First-principles data

When SnAg₂MgSe₄ (#111) (under uniaxial strain of +1.5% in the [001] direction) is calculated with PET-MAD-S 1.6 (machine-learned potential), the min. optical phonon freq. at Γ (imag. as negative) is 37.12 cm⁻¹.

We ran PBEsol on Rh2Cu5 (C2/c) and found that its min. optical phonon freq. at Γ (imag. as negative) is 99.13 cm⁻¹.

We ran r2SCAN+D3(BJ)-ATM on zinc-blende AlP (F-43m) (+3.6% uniaxial strain along [111]) and found that its min. optical phonon freq. at Γ (imag. as negative) is 422.6 cm⁻¹, its average high-frequency dielectric constant is 7.372, its direction-averaged n(0) is 2.715 and its refractive index difference n_e − n_o is 0.050. When unstrained AlP (F-43m) is measured, the electronic permittivity is 7.5 (300 K). When unstrained AlP (zincblende, F-43m) is measured, the refractive index is 3 (at 500 nm).

We ran r2SCAN on Zn₆S₂TeSe₃ (#1) (under uniaxial strain of -1.5% in the [001] direction) and found that its min. optical phonon freq. at Γ (imag. as negative) is 56.54 cm⁻¹, its average high-frequency dielectric constant is 6.372 and its direction-averaged n(0) is 2.524.